At the r2SCAN with HSE06 band edges level, Zn vacancy in Zn3Mo2O9 in P21/m (site 2e at 0.1 0.25 0.76, in the growth that favours it most) shows a formation energy with Fermi level in mid gap of 2.04 eV.
At the r2SCAN level, CoTe in P63/mmc shows a density of 8.30 g/cm³, an energy above competing phases of 86 meV/atom, a cohesive energy of 3.54 eV/atom and a states at Fermi level of 0.31 per eV per atom. Measurements on it find a density of 8.77 g/cm³ (B8).
According to r2SCAN, the (110) PdF2 surface in Pa-3 (outermost layer half a plane of Pd2F2, subsurface F) has a mean surface energy of 0.80 J/m², a filled surface states above valence top of 0.18 eV, an empty surface states below conduction bottom of 0.70 eV and a mean tensile surface stress averaged over directions of -0.8 N/m.
According to r2SCAN, dufrenoysite Pb2As2S5 has an energy above hull of 0.0 meV/atom, a cohesive energy of 3.30 eV/atom, a density of 5.38 g/cm³ and a formation energy with spin-orbit coupling of -0.343 eV/atom. Experiment gives it a density of 5.53 g/cm³ (dufrenoysite, single crystal).
At the r2SCAN level, the (110) surface of Ca3GaO in Pm-3m (ending in 0.5 Ca (out of 2 Ca) over CaGaO) shows a work function of 3.0 eV.
At the r2SCAN level, YAcO2Se in P4mm shows a rms displacement at 298 K (Se, c) of 0.095 Å and a rms displacement at 298 K (Se, perpendicular to c) of 0.101 Å.
At the r2SCAN level, ScPd6Zn5 in Cmmm shows a mean Bader charge (Sc) of 1.63 e, a mean Bader charge (Pd) of -0.60 e and a mean Bader charge (Zn) of 0.39 e.
According to r2SCAN, Sc11Ru4 in Fm-3m (remark: without LO-TO splitting) has a highest zone-center phonon of 284 cm-1.
According to PBEsol, selenium on the phosphorus site (SeP) (site 4 of 7) in Al6BP7 in R3m (1 of 21 replaced) has a substitution energy of 0.5 eV.
According to HSE06, Lu2ScCr6N9 in R-3 has a largest atomic moment of 2.50 μB, a magnetisation of 0.00 T and a lead of parallel spins over the best other order of -154 meV per magnetic atom.
According to rVV10, a nanosheet of GeAs2Te4 in R-3m (layer number N = 1) has an electron effective mass of 0.07 m_e.
According to r2SCAN, TiSnSe2 in P6_3/mmc has a unscreened plasma energy of free electrons of 4.04 eV, a least unscreened plasma energy over polarisations of 2.02 eV, a lowest plasmon of 6.94 eV, a sunlight absorbed by an opaque piece of 50 %, a daylight through a 10 nm film of 37 % and a width of hyperbolic range of 0.07 eV.
According to r2SCAN+rVV10, LiGaHfBr6 in P-31c has a distance to the next valence band of 0.63 eV.
According to r2SCAN, Ir2Ga in Cmc2_1 has a mean Bader basin volume (Ir) of 16.3 Å³ and a mean Bader basin volume (Ga) of 9.9 Å³.
According to r2SCAN+U, K3NaPu2O9 in P-3m1 has an electrons per atom (filled shells, K 3p) of 6.0, a band centre from the valence band top (filled shells, K 3p) of -11.58 eV, an electrons per atom (filled shells, Pu 6d) of 1.7, a band centre from the valence band top (filled shells, Pu 6d) of -3.21 eV, an electrons per atom (filled shells, Pu 5f) of 4.7 and a band centre from the valence band top (filled shells, Pu 5f) of -1.96 eV.
At the r2SCAN level, YNiGa3Ge in I4mm shows an absorption of a small sphere in water (400 to 700 nm) of 12 μm²/μm³ and an absorption of a small sphere in water (700 to 1350 nm) of 4.7 μm²/μm³.
At the r2SCAN+rVV10 with HSE06 band edges level, gallium on the germanium site (GaGe) in Ge3TeSe2 in P3m1 (Wyckoff position 1c at (2/3, 1/3, 0.68), chemical potential limit giving the lowest defect formation energy) shows a formation energy with Fermi level in mid gap of 0.51 eV.
According to r2SCAN, K2PbBe2F8 in R-3m has a nearest neighbours (Be–F) of 1.54 Å, a nearest neighbours (Pb–F) of 2.55 Å and a nearest neighbours (K–F) of 2.57 Å.
According to r2SCAN, Ta2V11 in R-3m has a net spin moment (with spin-orbit coupling) of 0.27 μB per formula unit.
At the MACE-MPA-0+D3(BJ) (machine-learned potential) level, Sn2Pb4SiO8 in I-4m2 shows a formation energy of -1.7 eV/atom.
According to r2SCAN, FeNi5 in Cmmm has a rms displacement at 298 K (Fe, a) of 0.063 Å, a rms displacement at 298 K (Fe, b) of 0.066 Å, a rms displacement at 298 K (Fe, c) of 0.064 Å, a rms displacement at 298 K (Ni, a) of 0.064 Å, a rms displacement at 298 K (Ni, b) of 0.064 Å and a rms displacement at 298 K (Ni, c) of 0.064 Å.
According to r2SCAN, BeCd3SeTe3 in Cm has a volume of 30 Å³/atom.
According to r2SCAN, KUTaO6 in Imma has a formation energy of -3.0 eV/atom.
At the r2SCAN level, MgTiRuRh in F-43m shows an absorption of a small sphere in water (400 to 700 nm) of 10 μm²/μm³ and an absorption of a small sphere in water (700 to 1350 nm) of 6.2 μm²/μm³.